{"formula": "Sr3Sb4S9", "sg": "Pna21", "xc": "r2SCAN+rVV10", "d_NN(Sb–S) [angstrom]": 2.43, "d_NN(Sr–S) [angstrom]": 3.01}
{"formula": "Cs3Tm3PuS8", "sg": "R-3m", "xc": "r2SCAN+rVV10", "d_NN(Pu–S) [angstrom]": 2.70, "d_NN(Tm–S) [angstrom]": 2.71, "d_NN(Cs–S) [angstrom]": 3.47}
{"formula": "CdInSbSe", "sg": "R3m, No. 160", "xc": "r2SCAN+rVV10", "d_NN(In–Se) [angstrom]": 2.65, "d_NN(Cd–Se) [angstrom]": 2.73, "d_NN(In–Sb) [angstrom]": 2.77}
{"formula": "Zr₄SnAsN₂", "sg": "P6̄m2, No. 187", "xc": "r2SCAN", "d_NN(Zr–N) [angstrom]": 2.30, "d_NN(Zr–As) [angstrom]": 2.72, "d_NN(Zr–Sn) [angstrom]": 3.07}
{"formula": "K3NaPu2O9", "sg": "P-3m1", "xc": "r2SCAN", "d_NN(Pu–O) [angstrom]": 1.91, "d_NN(Na–O) [angstrom]": 2.35, "d_NN(K–O) [angstrom]": 2.96}
{"formula": "La₂Pd₃PtZn₄", "sg": "P4̄m2, No. 115", "xc": "r2SCAN", "d_NN(Pd–Zn) [angstrom]": 2.51, "d_NN(Pt–Zn) [angstrom]": 2.53, "d_NN(La–Zn) [angstrom]": 3.26}
{"formula": "HfNiZn₅", "sg": "P4/mmm, No. 123", "xc": "r2SCAN", "d_NN(Ni–Zn) [angstrom]": 2.43, "shortest Zn–Zn distance [angstrom]": 2.54, "d_NN(Hf–Zn) [angstrom]": 2.78}
{"formula": "CaAu₈Sb₃", "sg": "P1, No. 1", "xc": "r2SCAN", "shortest Au–Au distance [angstrom]": 2.79, "d_NN(Au–Sb) [angstrom]": 2.80, "d_NN(Ca–Au) [angstrom]": 3.07}